RuRh$_2$IrGa$_4$ intermetallic [R$\bar{3}$m] was studied in DFT (r2SCAN) (remark: metallic, and in good metals electrons carry most of the heat), where its K/μ equals 2.31, its longitudinal acoustic velocity equals 5.46 km s⁻¹, its sound velocity v$_T$ (shear mode) equals 2.86 km s⁻¹, its average speed of sound equals 3.20 km s⁻¹, its T$_D$ equals 400 K and its κ$_{min}$ equals 1.1 W m⁻¹ K⁻¹.

Within DFT (r2SCAN), the (110) surface of Y6In2N [Fm-3m] is found to have a γ$_{surf}$ of 1.20 J/m2.

Within PBEsol+DMFT at 600 K, copper metasilicate (CuSiO$_3$) [Cmcm] (double counting: following, bands: pbesol, kelvin: 600) is found to have a magnetic-ion share of the DMFT DOS at the gap edge where that share is smaller (0 if gapless or if a wide band sets the gap) of 40 %.

Within hybrid DFT (HSE06), interstitial Mg in MgNb2O6 [Pbcn] is found to have a (+1/+2) CTL above the VBM of 4.04 eV and a (+1/+2) CTL below the CBM of 1.27 eV.

Within r2SCAN+SOC, p-type carriers in LaOS [Cmce] is found to have a maximum power factor divided by relaxation time at room temperature of 8.9 ×10¹⁰ W/(m K² s), a maximum power factor divided by relaxation time at 600 K of 18 ×10¹⁰ W/(m K² s) and a maximum power factor divided by relaxation time at 900 K of 25 ×10¹⁰ W/(m K² s).

Within r2SCAN+D4, aluminum indium oxide (AlInO$_2$) [I4mm] (+1% uniaxial strain along [110]) is found to have a theoretical E$_g$ of 2.89 eV.

Within HSEsol, InAl$_2$P$_2$As [I$\bar{4}$m2] (-3.6% uniaxial strain along [110]) is found to have a theoretical smallest direct gap of 2.344 eV.

The (110) face of spinel ZnSc$_2$S$_4$ (outermost layer a half-occupied layer of ScS$_2$, subsurface ZnScS$_2$) was studied in DFT (r2SCAN), where its γ$_{surf}$ equals 0.95 J/m2.

Within DFT (r2SCAN), the (11$\bar{2}$) face of Mn$_4$FeGa intermetallic [C2/m] (slab: large) is found to have a ΔE_C* (r2SCAN) of 1.77 eV, a ΔE_O* (r2SCAN) of -1.37 eV and a r2SCAN-calculated ΔΔE_ads(C − O) of 3.14 eV.

Nb on W's site next to a vacancy of W in 2H-WS2 [P63/mmc] was studied in DFT (r2SCAN), where its (-2/-1) CTL above the VBM equals 0.52 eV.

Al$_2$P$_4$N$_3$As$_3$ [Amm2] was studied in HSE06+D3(BJ) (remark: doubtful: it includes the strain energy of another functional's geometry), where its E$_f$ equals 0.17 eV atom⁻¹.

Li on Zn's site in Zn3Te2Se [Cc] (site 4a at 0 0.08 0) was studied in DD-RSH-CAM, where its (-1/0) CTL above the VBM equals 0.06 eV and its (-1/0) CTL below the CBM equals 2.67 eV.